We ran r2SCAN meta-GGA on CaZr2Pt2 in I4/mmm (remark: metallic, and in good metals electrons carry most of the heat) and found that its κ_e (Wiedemann–Franz, 300 K) is 37 W/(m K), its K/G is 3.04, its v_l is 4.31 km/s, its transverse acoustic velocity is 2.06 km/s, its average acoustic velocity is 2.32 km/s, its T_D is 242 K and its minimum lattice thermal conductivity κ_min is 0.58 W/(m K). When ScPd in Pm-3m, #221 is calculated with r2SCAN meta-GGA (remark: metallic, and in good metals electrons carry most of the heat), the κ_e (Wiedemann–Franz, 300 K) is 68 W/(m K), the K/G is 3.07, the v_l is 4.98 km/s, the transverse acoustic velocity is 2.37 km/s, the average acoustic velocity is 2.67 km/s, the T_D is 304 K and the minimum lattice thermal conductivity κ_min is 0.79 W/(m K). In the lab, it shows a Debye temperature of 310 K (CsCl type, calorimetric, extrapolated to 0 K).